formula & symmetry & system & method & remark & formation energy per atom [eV per atom] \\
\hline
orthorhombic Sc$_{5}$Co$_{2}$In$_{4}$ & Pbam, orthorhombic & - & PBEsol & - & -0.50 \\
cubic Rh$_{7}$Al & Fm-3m, cubic & - & r2SCAN & - & -0.28 \\
rhombohedral CdScS$_{2}$ & R-3m, rhombohedral & - & PET-OMAD-S (machine-learned potential) & - & -1.20 \\
orthorhombic Hg$_{3}$Cd$_{2}$ & Fdd2, orthorhombic & - & r²SCAN+rVV10 & - & 0.01 \\
cubic YPd$_{2}$Zn & Fm-3m, cubic & - & r²SCAN-L & - & -0.70 \\
Cd2HgSeTe2 & C2 & - & r2SCAN & - & -0.42 \\
LiBa2Ag4Al5 & Amm2 & - & r2SCAN & - & -0.29 \\
tetragonal LaOS & I4/mmm, tetragonal & - & r2SCAN & - & -2.86 \\
orthorhombic LaInOSe$_{2}$ & Aem2, orthorhombic & - & r2SCAN & - & -2.05 \\
rhombohedral ZrNiSi$_{4}$ & R-3m, rhombohedral & - & r²SCAN+rVV10 & - & -0.42 \\
Sc2Hf4AsP & Amm2 & 1 + 1 superlattice & MS0 & doubtful: it includes the strain energy of another functional's geometry & -0.70 \\
orthorhombic Mo$_{4}$Rh$_{3}$Pt & Cmm2, orthorhombic & - & LDA & doubtful: it includes the strain energy of another functional's geometry & -0.28 \\